DFT results

Formula	Symmetry	Case	Method	Result
Y3Se2S2	C2/m	-	r2SCAN+rVV10	energy above the convex hull 2 meV/atom; cohesive energy Ec 5.81 eV atom⁻¹; electronic density of states at the Fermi level N(EF) 0.25 per eV per atom; unrenormalized Sommerfeld coefficient γ0 4.06 mJ/(mol K²); ρ_calc 4.61 g/cm^3
Fe₂GeO₄	I4₁/a	-	r2SCAN+U	entropy of lattice vibrations at 50 K 4.9 J/(mol K); entropy of lattice vibrations at 100 K 26.6 J/(mol K); entropy of lattice vibrations at 200 K 81.2 J/(mol K); entropy of lattice vibrations at 298 K 129.5 J/(mol K); entropy of lattice vibrations at 600 K 234.5 J/(mol K); entropy of lattice vibrations at 1000 K 319.9 J/(mol K)
Hf₂IrRh₅	Pbam	-	r²SCAN	energy above the convex hull 0.0 meV/atom; cohesive energy Ec 6.67 eV atom⁻¹; electronic density of states at the Fermi level N(EF) 0.78 per eV per atom; unrenormalized Sommerfeld coefficient γ0 14.64 mJ/(mol K²); ρ_calc 14.66 g/cm^3; E_form (SOC) -0.795 eV atom⁻¹
Au₅HfPd₆	Cmmm	-	r²SCAN	energy above the convex hull 0.0 meV/atom; cohesive energy Ec 4.40 eV atom⁻¹; electronic density of states at the Fermi level N(EF) 0.33 per eV per atom; unrenormalized Sommerfeld coefficient γ0 9.2 mJ/(mol K²); ρ_calc 15.32 g/cm^3; E_form (SOC) -0.396 eV atom⁻¹
NiPd6Sb	C2/m	-	r²SCAN	energy above the convex hull 38 meV/atom; cohesive energy Ec 4.18 eV atom⁻¹; electronic density of states at the Fermi level N(EF) 0.41 per eV per atom; unrenormalized Sommerfeld coefficient γ0 7.68 mJ/(mol K²); ρ_calc 11.2 g/cm^3; E_form (SOC) -0.197 eV atom⁻¹
CoTe	P4/nmm	free-standing 2D crystal, 1 layer	PBEsol+DMFT	Sommerfeld parameter γ 9.440 mJ/(mol K²)
BiInTi₆	Pm3̄	-	r²SCAN	energy above the convex hull 0.0 meV/atom; cohesive energy Ec 4.29 eV atom⁻¹; electronic density of states at the Fermi level N(EF) 0.69 per eV per atom; unrenormalized Sommerfeld coefficient γ0 13.04 mJ/(mol K²); ρ_calc 6.78 g/cm^3; E_form (SOC) -0.179 eV atom⁻¹
LaP₂PdRh	P4/nmm	-	r²SCAN	energy above the convex hull 0.0 meV/atom; cohesive energy Ec 5.26 eV atom⁻¹; electronic density of states at the Fermi level N(EF) 0.36 per eV per atom; unrenormalized Sommerfeld coefficient γ0 4.30 mJ/(mol K²); ρ_calc 7.80 g/cm^3